Computed values

| compound | symmetry | system | method | remark | result |
|---|---|---|---|---|---|
| gamma-Nb₄N₃ | I4/mmm, tetragonal | - | DFT-r2SCAN | - | mean linear thermal expansion (1000 K) 8.5 ppm/K; mean linear thermal expansion (1300 K) 8.6 ppm/K |
| laitakarite (Bi₄Se₃) | - | - | r2SCAN+rVV10 | - | density 8.30 g/cm³; energy above competing phases 5 meV/atom; cohesive energy 2.92 eV/atom; states at Fermi level 0.04 per eV per atom |
| InAl₄P₄Sb | R3m, rhombohedral | uniaxially strained by -3% along [112̄0] | DFT-r2SCAN | - | lowest optical phonon at the zone centre (negative if imaginary) 41.43 cm⁻¹ |
| Ti₂NbAlC | P4/mmm, tetragonal | - | DFT-r2SCAN | metallic, and in good metals electrons carry most of the heat | bulk over shear modulus 2.29; longitudinal sound speed 7.39 km/s; transverse sound speed 3.88 km/s; mean sound speed 4.34 km/s; Debye temperature 526 K; minimum lattice thermal conductivity 1.4 W/(m K) |